| Crystal | Space group | Case | Functional | Ead of O using r²SCAN [eV] |
|---|---|---|---|---|
| IrAl5 intermetallic | No. 140 | (1 1 0)-oriented surface | DFT (r2SCAN) | -2.542 |